Compound	Symmetry	System	Theory	Result
SrNi4Ge2	I4/mcm	-	r2SCAN meta-GGA	unscreened plasma energy of free electrons 3.71 eV; least unscreened plasma energy over polarisations 3.23 eV; lowest plasmon 15.00 eV; plasmonic quality −ε1/ε2 at 633 nm 0.40; sunlight absorbed by an opaque piece 44 %; daylight through a 10 nm film 44 %
CaReO₄Cl·2H₂O	Cmcm	(001) surface, terminated by O over CaReO₂Cl, from the bulk band edges	r2SCAN meta-GGA	surface electron affinity 3.8 eV
TaMo₂O₆	P4₂/mnm	-	HSE06 hybrid DFT	calculated band gap 0.9 eV
Sc4Zr3O12	P-1	-	r2SCAN meta-GGA	hole mass (at 15° from [111]) 3.4 m_e; hole mass (at 20° from [10−1]) 5.2 m_e; hole mass (at 21° from [1−10]) 6.5 m_e
Zn₂Ga₃Al₄	C2/m	-	r2SCAN meta-GGA	electrons per atom (filled shells, Al 3p) 2.1; band centre from the Fermi level (filled shells, Al 3p) -4.75 eV
Ag₃Br	Pmma	-	r2SCAN meta-GGA	width of the hyperbolic range of photon energy 1.37 eV; chroma C* 5; lightness L* 65; redness a* -2; yellowness b* 5; least plasma energy over polarisations 0.44 eV
Sc₃ZnAl	Cmcm	-	r2SCAN meta-GGA	magnetisation 0.15 T; spin polarisation at Fermi level -9 %
CuAu₄Si	P1̄	-	r2SCAN meta-GGA	states at Fermi level with spin-orbit coupling 0.27 per eV per atom
ordered Ba₀.₅Sr₀.₅MgSi	P4mm	-	r2SCAN meta-GGA	highest mode slope 5.5 cm-1/GPa; highest mode Gruneisen parameter 0.75; least Gruneisen parameter of modes from 50 cm-1 0.75; bulk modulus 40 GPa
KNa₂NiO₂	P2₁/c	-	r2SCAN meta-GGA	field gradient Vzz (K) 1.05 ×10²¹ V/m²; field gradient's asymmetry (K) 0.42; quadrupole coupling size (K) 1.54 MHz; highest NQR line (K) 0.791 MHz; field gradient Vzz (Ni) 17.0 ×10²¹ V/m²; field gradient's asymmetry (Ni) 0.97
Sr4SnTe5	I4/mmm	-	HSE06 hybrid DFT	calculated least direct gap 1.22 eV; calculated band gap with spin-orbit coupling 1.08 eV; calculated least direct gap with spin-orbit coupling 1.08 eV
double perovskite Ca₂FeTaO₆	-	600 K	r2SCAN+U	lattice thermal conductivity within one 100 nm grain (a) 2.5 W/(m K); lattice thermal conductivity within one 100 nm grain (b) 2.4 W/(m K); lattice thermal conductivity within one 100 nm grain (c) 2.5 W/(m K)
Y₆PbGe₃Si₄	P1	under biaxial strain of -4.5% in the (001) plane	DFT-LDA	calculated band gap 0.0 eV
KV(SO₄)₂	C2/m	-	r2SCAN+U	nearest neighbours (S–O) 1.45 Å; nearest neighbours (V–O) 2.00 Å; nearest neighbours (K–O) 2.83 Å
PdAuZn	Cm	-2.25% biaxial strain in the (001) plane, other dimensions held	r2SCAN meta-GGA	lowest optical phonon at the zone centre (negative if imaginary) 78.98 cm⁻¹
CsBiCuF₆	P1	-	r2SCAN+U	field gradient Vzz (Cs) 5.05 ×10²¹ V/m²; field gradient's asymmetry (Cs) 0.87; quadrupole coupling size (Cs) 0.419 MHz; highest NQR line (Cs) 0.083 MHz; field gradient Vzz (Bi) -22.8 ×10²¹ V/m²; field gradient's asymmetry (Bi) 0.23